SrPdPtBi2 (P21/m); r2SCAN+rVV10; permittivity at 633 nm (ε1): -2.9; permittivity at 633 nm (ε2): 11
Rb$_2$S$_2$O$_3$·H$_2$O (C2/m); r2SCAN; energy above hull: 44 meV/atom; cohesive energy: 3.81 eV/atom; density: 3.03 g/cm³
AgSiF5 (C2/c), (110) face, terminated by 2 F over Si, from the bulk band edges; r2SCAN; surface ionization energy: 7.72 eV
Hf$_3$TiAs$_4$ (P3m1); r2SCAN; permittivity at 633 nm (ε1): -2.1; permittivity at 633 nm (ε2): 17